DFT results

| Crystal | Space group | Case | Theory | Remark | Result |
|---|---|---|---|---|---|
| C6H4CuN2O10 | C2/c | - | r²SCAN+U+rVV10 | - | 3d orbital population per Cu atom (occupied states) 9.2; Cu 3d-band center vs. VBM (occupied states) -3.28 eV; 2p orbital population per C atom (occupied states) 2.2; C 2p-band center vs. VBM (occupied states) -5.62 eV; 2p orbital population per O atom (occupied states) 4.6; O 2p-band center vs. VBM (occupied states) -3.87 eV |
| AlGa7Sb8 | F-43m | point defect C_Sb, crystallographic site 16e at (0.37, 0.37, 0.37), synthesis conditions most favoring the defect | r²SCAN+rVV10 with HSE06 band edges | - | formation energy in the 0 charge state with the Fermi level at the valence band maximum 2.47 eV; formation energy in the -1 charge state with the Fermi level at the valence band maximum 2.49 eV |
| CuMgCa | P4/nmm | - | TM | doubtful: it includes the strain energy of another functional's geometry | E_form 0.0 eV per atom |
| CuLaSrS3 | Pnma | at T = 300 K | r²SCAN | - | cutoff frequency for 50% of the phonon heat transport 46 cm⁻¹; cutoff frequency for 90% of the phonon heat transport 95 cm⁻¹ |
| Al7Mo6 | R-3m | under uniaxial strain of -1% in the [0001] direction | GGA-PBEsol | - | D(E) averaged from about 0.4 eV below to about 0.4 eV above EF 0.558 states/eV per atom; strain energy 1.510 meV per atom; σ (uniaxial, tension positive) -3.370 GPa |
| TiNaRb2OF5 | I4mm | - | r²SCAN | - | electric field gradient Vzz at O -2.40 ×10²¹ V/m²; EFG asymmetry (O) 0.00; absolute value of the nuclear quadrupole coupling constant of oxygen 1.48 MHz; highest nuclear quadrupole resonance frequency of oxygen 0.445 MHz |
| GeBiOx glass (Ge:Bi = 79:21) | - | - | r²SCAN+rVV10 | a learned potential made the glass | mass density (ρ) 4.895 g/cm3; modulus of elasticity 49.159 GPa; mean number of nearest neighbours around a cation 4.290; mean bond length ⟨d⟩ 1.877 angstrom; ΔEf -1.658 eV per atom |
| AlFe4Ge | C2/m | - | r²SCAN | - | absolute value of the nuclear quadrupole coupling constant of germanium 17.8 MHz; highest nuclear quadrupole resonance frequency of germanium 2.96 MHz |